Calculated properties

When CoGeO3 (cobalt metagermanate) (#155) is calculated with AM05 (remark: another spin order may be lower), the net moment is 3.00 μB/formula unit.
We ran DFT-r2SCAN on the Ca-Os compound CaOs2 (#194) and found that its net moment is 0.00 μB per formula unit.
When the niobium tungsten oxide NbWO4 (#65) is calculated with r²SCAN+U, the total spin moment per formula unit is 0.00 μB.
We ran r²SCAN+rVV10 on MgS (magnesium sulfide) (#216) and found that its total magnetic moment is 0.00 μB per formula unit.
We ran B3LYP on FeOCl (Pmmn) (remark: it relaxed far from the starting structure; in its own antiferromagnetic order) and found that its net moment per formula unit is 0.00 μB.
We ran r²SCAN+rVV10 on vacancy-ordered double perovskite potassium hexabromoplatinate and found that its total magnetic moment is 0.00 μB/formula unit.
When Ag2CuO4 (P21/c) is calculated with DFT-HSE06, the net moment per formula unit is 0.00 μB.
When the ruthenium telluride Ru3Te5 (#8) is calculated with r²SCAN+rVV10, the magnetic moment is 0.00 μB/formula unit.
We ran DFT-r2SCAN on the strontium praseodymium cobalt phosphide SrPrCo4P4 (#123) (remark: 4f moments left out; the magnetic order is undecided) and found that its net moment is 0.00 μB per formula unit.
When the La-Sn compound La3Sn (#221) is calculated with DFT-PBE, the total magnetic moment per formula unit is 0.00 μB.
When the titanium ruthenium sulfide TiRuS3 (#182) is calculated with r²SCAN+rVV10, the net magnetic moment is 0.00 μB per formula unit.
When Bi2SeS2 (#166) is calculated with r²SCAN+D4, the net magnetic moment is 0.00 μB per formula unit.
We ran r²SCAN+D4 on CdSb2S3Br2 (#12) and found that its magnetic moment is 0.00 μB/formula unit.
When γ-Sr2GeSe4 is calculated with r²SCAN+rVV10, the magnetic moment is 0.00 μB per formula unit.
When the sodium barium nitride NaBa2N (#164) is calculated with DFT-r2SCAN, the net moment is 0.00 μB/formula unit.
When Rb4BaSrAg2 (R3m) is calculated with r²SCAN+rVV10, the total spin moment per formula unit is 0.00 μB.
We ran DFT-r2SCAN on pyrite-type osmium disulfide (#205) and found that its net magnetic moment is 0.00 μB/formula unit.
We ran r²SCAN+rVV10 on the sodium lead bromide Na2Pb3Br8 (#166) and found that its net magnetic moment per formula unit is 0.00 μB.
We ran DFT-r2SCAN on Ti2BC (#12) and found that its net moment is 0.00 μB/formula unit.
We ran DFT-PBEsol on FeAlSi2 (Cmcm) and found that its total magnetic moment is 0.00 μB per formula unit.
When the K-Au compound K2Au3 (#152) is calculated with DFT-r2SCAN, the magnetic moment is 0.00 μB/formula unit.
We ran DFT-HSE06 on L21 TiCo2Ge and found that its total magnetic moment per formula unit is 2.0 μB.
When the silver platinum selenide AgPt2Se3 (#164) is calculated with DFT-HSE06, the magnetic moment per formula unit is 0.00 μB.
When the cesium calcium magnesium fluoride Cs2CaMgF6 (#225) is calculated with DFT-r2SCAN, the net moment per formula unit is 0.00 μB.
When Pb2BI7 (#1) is calculated with r²SCAN+rVV10, the net moment is 0.00 μB per formula unit.
We ran DFT-r2SCAN on the Zr-Al compound ZrAl (#166) and found that its total magnetic moment per formula unit is 0.00 μB.
When the Ba-Mg-Pb compound BaMgPb (#129) is calculated with DFT-r2SCAN, the magnetic moment is 0.00 μB per formula unit.
When the lithium vanadium telluride LiVTe2 (#166) is calculated with DFT-PBEsol (remark: another spin order may be lower), the magnetic moment per formula unit is 2.03 μB.
We ran DFT-r2SCAN on Rb8Sr6Lu6SnTe7O42 (P-1) and found that its magnetic moment is 0.00 μB/formula unit.
We ran r²SCAN+U on Mn2GeO4 (I-4) and found that its magnetic moment is 0.00 μB per formula unit.
When Fe2Pt2PdMn2Ni (#12) is calculated with DFT-PBEsol (remark: another spin order may be lower), the net magnetic moment is 13.30 μB per formula unit.
We ran r²SCAN+rVV10 on CaVBr5Cl (#1) (remark: another spin order may be lower) and found that its magnetic moment is 1.00 μB/formula unit.